Computed values

[r²SCAN+rVV10] SrMgIn3 in I-4m2: net magnetic moment = 0.00 μB/formula unit
[r2SCAN] Fe7Ta3O18 in P312 (remark: the magnetic order is undecided): total magnetic moment = 5.00 μB per formula unit
[r²SCAN+rVV10] ZrBi2 in Pnnm: total magnetic moment = 0.00 μB per formula unit
[PBEsol] MnPdNiIn in F-43m (remark: another spin order may be lower): magnetic moment = 4.18 μB per formula unit
[r2SCAN] LiTaS3 in Cm: magnetic moment = 0.00 μB per formula unit
[r2SCAN] TaFe5Al2 in I41md: total magnetic moment = 0.00 μB per formula unit
[r2SCAN] HfZrTc in Cmcm: net moment = 0.00 μB/formula unit
[r2SCAN] Ni3PdN in Pm-3m: total spin moment per formula unit = 1.9 μB
[SCAN] Sr2Ir3O9 in Cmcm: magnetic moment per formula unit = 0.00 μB
[r²SCAN+U] NaMnP2O7 in P1: total spin moment = 0.00 μB per formula unit
[r2SCAN] NdV2O6(IO3) in Pbcm (remark: 4f moments left out): total spin moment = 0.00 μB per formula unit
[r2SCAN] CuF2 in Pbca: magnetic moment = 0.00 μB/formula unit
[LDA (VWN)] Ni5Pb in R32: total magnetization per formula unit = 0.00 μB
[r2SCAN] Na3Li2SbO5 in C2/m: total magnetic moment per formula unit = 0.00 μB
[r2SCAN] L12-ordered Mn3Ir: total spin moment per formula unit = 3.70 μB
[BLYP] PrNi5 in P6/mmm (remark: 4f moments left out): total magnetization per formula unit = 1.5 μB